Calculations on N2S3O (space group Cc) with r²SCAN+rVV10 yield an energy above hull (E_hull) of 386 meV per atom, a cohesive energy E_c of 3.51 eV per atom and a crystallographic density D_x of 2.14 g/cc.

Calculations on AlGeBr5 (space group Cc) with r²SCAN+rVV10 yield an energy above hull (E_hull) of 51 meV per atom, a cohesive energy E_c of 3.08 eV per atom and a crystallographic density D_x of 3.57 g/cc.

With r2SCAN meta-GGA, we obtain for monoclinic Na4B2O5 (space group No. 15) an energy above hull (E_hull) of 0.0 meV per atom, a cohesive energy E_c of 5.07 eV per atom and a crystallographic density D_x of 2.61 g/cc.

In the lab, B2S3 (monoclinic, P21/c) shows a density of 1.95 g/cm³ (directly measured density). In the lab, B2S3 (phase not stated) shows a cohesive energy of 4.4 eV per atom (heats of formation). Calculations on B2S3 (space group Cc) with r2SCAN meta-GGA yield an energy above hull (E_hull) of 80 meV per atom, a cohesive energy E_c of 4.67 eV per atom and a crystallographic density D_x of 2.75 g/cc.

Calculations on monoclinic K3Pm2BiSe6 (space group No. 12) with r²SCAN+rVV10 (remark: 4f levels left out) yield an energy above hull (E_hull) of 0.0 meV per atom, a crystallographic density D_x of 5.03 g/cc and a SOC-corrected formation energy of -1.646 eV per atom.

With r2SCAN meta-GGA, we obtain for Ag2Cu2TeO6 (space group C2/m) an energy above hull (E_hull) of 11 meV per atom, a cohesive energy E_c of 3.70 eV per atom, a crystallographic density D_x of 6.23 g/cc and a SOC-corrected formation energy of -0.703 eV per atom.

Calculations on CsCaCrCl6 (space group P312) with r²SCAN+U+rVV10 yield an energy above hull (E_hull) of 57 meV per atom and a crystallographic density D_x of 2.50 g/cc.

With r2SCAN meta-GGA, we obtain for tetragonal NaLi2TcO4 (space group No. 121) an energy above hull (E_hull) of 69 meV per atom, a cohesive energy E_c of 4.60 eV per atom and a crystallographic density D_x of 3.54 g/cc.

Calculations on trigonal K3PbMg2Cl9 (space group No. 164) with r²SCAN+rVV10 yield an energy above hull (E_hull) of 69 meV per atom, a cohesive energy E_c of 3.48 eV per atom, a crystallographic density D_x of 2.77 g/cc and a SOC-corrected formation energy of -2.041 eV per atom.

Calculations on C16H15BrN2O (space group P-1) with r²SCAN+rVV10 yield an energy above hull (E_hull) of 202 meV per atom, a cohesive energy E_c of 5.01 eV per atom and a crystallographic density D_x of 1.59 g/cc.

Calculations on cubic ZnCo2Se4 (space group No. 227) with r2SCAN meta-GGA yield an energy above hull (E_hull) of 24 meV per atom, a cohesive energy E_c of 3.47 eV per atom and a crystallographic density D_x of 6.40 g/cc.

With r²SCAN+rVV10, we obtain for SrAg2SnSe2S2 (space group C2) an energy above hull (E_hull) of 25 meV per atom, a cohesive energy E_c of 3.75 eV per atom, a crystallographic density D_x of 5.36 g/cc and a SOC-corrected formation energy of -0.833 eV per atom.

As measured, Bi2Te2O5(TeO3)2 (chekhovichite, P21) has a density of 6.88 g/cm³ (measured specific gravity). With r2SCAN meta-GGA, we obtain for monoclinic Bi2Te2O5(TeO3)2 (space group No. 14) an energy above hull (E_hull) of 0.0 meV per atom, a cohesive energy E_c of 3.81 eV per atom, a crystallographic density D_x of 6.90 g/cc and a SOC-corrected formation energy of -1.099 eV per atom.

Calculations on monoclinic Li2TbSbS4 (space group No. 10) with r2SCAN meta-GGA (remark: 4f levels left out) yield an energy above hull (E_hull) of 29 meV per atom, a crystallographic density D_x of 4.27 g/cc and a SOC-corrected formation energy of -1.417 eV per atom.

Calculations on triclinic MgFeAlCr3O8 (space group No. 1) with r²SCAN+U yield an energy above hull (E_hull) of 4 meV per atom and a crystallographic density D_x of 4.53 g/cc.

With r²SCAN+rVV10, we obtain for triclinic C25H25BrO5 (space group No. 1) an energy above hull (E_hull) of 193 meV per atom, a cohesive energy E_c of 4.96 eV per atom and a crystallographic density D_x of 1.47 g/cc.